r2SCAN+rVV10 run on LaCsTe4 in P4/nbm finished: energy above the ground-state hull = 0.0 meV/atom, energy of cohesion = 3.72 eV atom⁻¹, theoretical density = 5.53 g/cm³, SOC-corrected formation energy = -1.211 eV atom⁻¹
r²SCAN run on BeNaPO4 in I-4 finished: energy above the ground-state hull = 43 meV/atom, energy of cohesion = 5.43 eV atom⁻¹, theoretical density = 2.64 g/cm³ [experiment: BeNaPO4 (beryllonite, P21/c): density = 2.81 g/cm³]
r²SCAN run on CrAl in Fd-3m finished: energy above the ground-state hull = 65 meV/atom, energy of cohesion = 3.71 eV atom⁻¹, theoretical density = 4.76 g/cm³
r²SCAN run on Sr2SnO4 in Pbam finished: energy above the ground-state hull = 36 meV/atom, energy of cohesion = 5.21 eV atom⁻¹, theoretical density = 5.73 g/cm³, SOC-corrected formation energy = -2.603 eV atom⁻¹